Calculated properties

At the DFT (r2SCAN) level, Ba$_2$LuO$_3$(O$_2$) in C2/m (remark: the magnetic order is undecided) shows a largest atomic moment of 0.30 μB, a magnetisation of 0.09 T, a size of the spin polarisation at Fermi level of 84 % and a lead of parallel spins over the best other order of 2 meV per magnetic atom.

According to r2SCAN+rVV10, IrF$_4$ in P2$_1$/c has an exfoliation energy of 22.8 meV/Å², an exfoliation energy of 59 meV/atom and a layer ionisation energy of 8.23 eV.

According to RPBE, a Ba$_7$Ga$_2$Bi(001) slab in Cmc2$_1$ (remark: relaxed again to a volume 9% larger than its try's) has an adsorption energy of N by RPBE of -1.26 eV.

At the DFT (r2SCAN) level, La4Au9Al13 in P-6m2 shows a bulk modulus of 108 GPa.

At the DFT-PBEsol level, the (100) surface of MgTiO3 in P-1 (15.1 Å film) shows a surface electron affinity of 2.09 eV.

According to HSE06 + SOC, holes in TaSbO5 in C2/c has a Seebeck coefficient at 300 K (doping 1e+18 per cm³) of 580 μV/K, a Seebeck coefficient at 300 K (doping 1e+19 per cm³) of 383 μV/K, a Seebeck coefficient at 300 K (doping 1e+20 per cm³) of 195 μV/K and a Seebeck coefficient at 300 K (doping 1e+21 per cm³) of 67 μV/K.

According to r2SCAN + SOC, electron carriers in BaMg$_5$Sb$_4$ in P$\bar{3}$m1 (remark: The undoped crystal's own electrons and holes change the coefficient by 10 μV/K or more up to 10¹⁸ per cm³ at 600 K and up to 10¹⁹ at 900 K, and the second set's often at heavier doping and lower temperature too. Those values hang on the gap, and on giving electrons and holes the same relaxation time. r2SCAN usually makes a gap too narrow. HSE06 gives these bands a gap of 0.65 eV) has a Seebeck coefficient at 600 K (doping 1e+18 per cm³) of -558 μV/K, a Seebeck coefficient at 600 K (doping 1e+19 per cm³) of -377 μV/K, a Seebeck coefficient at 600 K (doping 1e+20 per cm³) of -189 μV/K and a Seebeck coefficient at 600 K (doping 1e+21 per cm³) of -57 μV/K.

At the DFT (r2SCAN) level, TiNb2O7 in Cm shows a mean Bader charge (Ti) of 2.35 e, a mean Bader charge (Nb) of 2.89 e and a mean Bader charge (O) of -1.16 e.

According to DFT (r2SCAN), Sc$_2$MnZn$_3$ in P6$_3$/mmc has an interband ε2 (3 eV) of 8.7 and an interband ε2 (5 eV) of 8.9.

At the DFT (r2SCAN) level, Gd$_3$Si$_3$B in Imm2 shows a net magnetic moment of 0.00 μB/atom.

According to r2SCAN + SOC, C$_{10}$H$_{14}$MnN$_4$O$_8$ in P$\bar{1}$ has a spin magnetisation of 0.17 T.

According to hybrid DFT (HSE06), Ti$_2$ZrNi$_4$Sb$_4$ in I$\bar{4}$2m has a volume of 18.7 Å³/atom.

At the DFT (r2SCAN) level, V4WRu5 in P4/mmm shows a states at Fermi level with spin-orbit coupling of 0.97 per eV per atom and a cohesive energy with spin-orbit coupling of 5.88 eV/atom.

According to N12-SX, InTlF$_6$ in R$\bar{3}$ has a mean electron effective mass of 0.52 m_e.

At the r2SCAN with HSE06's shift level, non-crystalline Ge$_{43}$Si$_{17}$Se$_{40}$ (remark: a learned potential made the glass; this method failed a lab check: Tauc gap, between like materials) shows a computed Tauc gap of 0.829 eV.

At the hybrid DFT (HSE06) level, the Sb vacancy in hexagonal antiperovskite Ba$_3$SbN (remark: further charges may be stable) shows a transition level above valence band (+2/+1) of 0.54 eV, a transition level below conduction band (+2/+1) of 0.89 eV, a transition level above valence band (+1/0) of 1.43 eV and a transition level below conduction band (+1/0) of 0.00 eV.

According to r2SCAN+rVV10, Y$_3$Ag$_4$AlS$_8$ in C2/m has a shear modulus of 19.7 GPa, a Young's modulus of 53.3 GPa, a Poisson ratio of 0.35, a density of 4.95 g/cm³, a hydrostatic bulk modulus of 46.6 GPa and a universal anisotropy index of 4.9.

At the DFT (r2SCAN) level, WPd2Pt in P4mm shows a mean Bader charge (W) of 0.94 e, a mean Bader charge (Pd) of -0.20 e and a mean Bader charge (Pt) of -0.53 e.

At the r2SCAN+rVV10 level, HfAs$_2$ in Pnma shows a volume of 18.6 Å³/atom.

At the r2SCAN + SOC level, electron carriers in Li$_3$VO$_4$·8H$_2$O in P1 (remark: The electrons are so heavy that they may hop rather than move in bands, which the calculation assumes) shows a Seebeck coefficient at 300 K (doping 1e+18 per cm³) of -809 μV/K, a Seebeck coefficient at 300 K (doping 1e+19 per cm³) of -610 μV/K, a Seebeck coefficient at 300 K (doping 1e+20 per cm³) of -412 μV/K and a Seebeck coefficient at 300 K (doping 1e+21 per cm³) of -210 μV/K.

According to r2SCAN with HSE06 band edges, a Li-on-Ca substitution in Ca$_3$SbBO$_3$ in P6$_3$/mmc (site 4f at 1/3 2/3 0.61) (remark: further charges may be stable) has a unpaired electrons (charge 0) of 1 and a unpaired electrons (charge -1) of 0.00.

According to r2SCAN+rVV10, K2OsI2Cl4 in C2/m has an energy above hull of 45 meV/atom, a cohesive energy of 3.27 eV/atom, a density of 4.09 g/cm³ and a formation energy with spin-orbit coupling of -1.205 eV/atom.

According to r2SCAN with HSE06 band edges, interstitial Ti in Sr$_2$TiO(PO$_4$)$_2$ in Cc (in the growth that favours it most) (remark: further charges may be stable) has a formation energy with Fermi level at valence band top (charge +4) of -9.14 eV, a formation energy with Fermi level at valence band top (charge +3) of -6.63 eV and a formation energy with Fermi level at valence band top (charge +2) of -3.53 eV.

According to DFT (r2SCAN), Sc$_2$TiNi$_3$ in Immm has a volume of 15.2 Å³/atom.

At the r2SCAN+rVV10 level, F-43m GaP(110) on F-43m AlP(110) shows a work of separation of 2.21 J/m², a shortest distance across of 2.36 Å and an interface dipole of 0.14 eV.

According to r2SCAN with HSE06 band edges, the Se vacancy in YSiSe$_3$ in P2$_1$/c (site 4e at 0.28 0.69 0.93) (remark: further charges may be stable) has a zero phonon line (electron capture at charge +2) of 2.00 eV, a relaxation energy (electron capture at charge +2) of 1.56 eV, a mean phonon energy (electron capture at charge +2) of 8 meV, a lower bound on the Huang Rhys factor (electron capture at charge +2) of 202.0 and a classical barrier to nonradiative capture (electron capture at charge +2) of 0.03 eV.

At the DFT (r2SCAN) level, Pt$_2$ZrGe in Cmcm shows a bulk modulus of 195 GPa.

At the DFT-PBEsol level, HfZr$_3$V$_4$Ge$_4$ in I4mm shows a lowest optical phonon at the zone centre (negative if imaginary) of 107.0 cm⁻¹.

According to DFT (r2SCAN), Nb$_6$Cr$_7$ in R$\bar{3}$m has a hydrostatic bulk modulus of 133 GPa.

According to hybrid DFT (HSE06), LiSrLaAs2 in P63mc has a computed band gap of 1.11 eV.

At the r2SCAN+rVV10 shifted to the HSE06 gap level, Cs$_2$SrGeCl$_6$ in Fm$\bar{3}$m shows a refractive index at long wavelengths of 1.79, an electronic permittivity of 3.19, a refractive index at 589 nm of 1.83, a Abbe number of 26, an onset of direct absorption at 1 per μm of 4.66 eV and a computed onset above band gap of 0.01 eV.

At the DFT (r2SCAN) level, Sr$_3$VN$_3$ in Cmcm (at 300 K) shows a frequency below which heat is carried (50%) of 44 cm-1 and a frequency below which heat is carried (90%) of 165 cm-1.